Computed values

| compound | space group | theory | ΔE_f [eV per atom] |
|---|---|---|---|
| Pb5Ge2S5Se2 | #160 | PBEsol | -0.46 |
| Hf4Mo2Ga3C3 | #15 | r2SCAN | -0.67 |
| Zr2CdZn6 | #191 | PET-OMAD-S (machine-learned potential) | -0.21 |
| YRuZn4 | #216 | OFR2 | -0.31 |
| WRu3 | #221 | PBEsol | -0.03 |
| CsRbLi2Te2 | P4mm | OFR2 | -1.15 |
| AgNi2Pd2Sn | Imm2 | PBEsol | -0.04 |
| Ag3Cu2F7 | #139 | r2SCAN | -1.46 |
| Y3GaN2 | #194 | HSE06 | -1.35 |
| LaYNiGa2 | #63 | r2SCAN | -0.51 |
| V2FeGa | #40 | r2SCAN | -0.14 |
| Sn2Cr3S8 | #12 | MACE-MPA-0 (machine-learned potential) | -0.54 |